Ca3RhIn3Ge2, (10-10)-oriented slab, ca. 13 Å thick, in the ordered crystal's own setting by HSE → density of states within about 0.2 eV of the Fermi energy 0.520 states/eV per atom
orthorhombic WMoIrCo (Pmmm, #47) by r²SCAN → density of states within about 0.2 eV of the Fermi energy 0.502 states/eV per atom, mean Fermi velocity ⟨v_F⟩ 6.302 10⁵ m/s
hexagonal MoAs (P-6m2, #187), uniaxial [0001] strain of -2% by rMS-RPBEl → density of states within about 0.2 eV of the Fermi energy 0.455 states/eV per atom, mean Fermi velocity ⟨v_F⟩ 5.405 10⁵ m/s, unscreened plasma energy averaged over polarisation directions 4.963 eV, in-plane Drude plasma frequency 4.749 eV, intraband plasma energy for polarisation parallel to the c axis 5.365 eV, (ρλ)_avg over directions 12.38 10⁻¹⁶ Ω m²
tetragonal TiTa2Mo5 (I4/mmm, #139), uniaxially strained by +1.6% along [110], zero transverse strain by LDA → density of states within about 0.2 eV of the Fermi energy 0.791 states/eV per atom
C40 TiSi2 by rVV10 → density of states within about 0.2 eV of the Fermi energy 0.427 states/eV per atom
HfTiSn (I4mm) by LDA → density of states within about 0.2 eV of the Fermi energy 0.787 states/eV per atom, mean Fermi velocity ⟨v_F⟩ 2.318 10⁵ m/s
trigonal FeCoAl (P3m1, #156) by WC → density of states within about 0.2 eV of the Fermi energy 0.632 states/eV per atom, spin polarization P close to the Fermi level 15.09 %, maximum spin magnetic moment on a single atom 2.467 Bohr magnetons
Co2CuAl3 (P4/mmm), (101) surface, 8.1 Å film by GGA-PBEsol → density of states within about 0.2 eV of the Fermi energy 0.667 states/eV per atom, spin polarization P close to the Fermi level -13.64 %, maximum spin magnetic moment on a single atom 0.867 Bohr magnetons
rhombohedral Fe3CoNi (11-20) (R3m, #160), 4.9 Å thick film by r²SCAN (remark: not the ground state) → density of states within about 0.2 eV of the Fermi energy 0.763 states/eV per atom, spin polarization P close to the Fermi level -60.64 %, maximum spin magnetic moment on a single atom 3.160 Bohr magnetons
hexagonal Sc3Ir2In3 (P-62m, #189), lattice fixed to that of Ti3Ir2In3 by HSE → density of states within about 0.2 eV of the Fermi energy 0.558 states/eV per atom
HfFeIr6 (Fm-3m), on the lattice of HfTaIr6 by GGA-PBEsol → density of states within about 0.2 eV of the Fermi energy 1.081 states/eV per atom, spin polarization P close to the Fermi level 36.28 %, maximum spin magnetic moment on a single atom 2.666 Bohr magnetons
cubic Ba2ZrTaO6 (Fm-3m, #225), lattice fixed to that of Ba2TiTaO6 by LDA → density of states within about 0.2 eV of the Fermi energy 0.165 states/eV per atom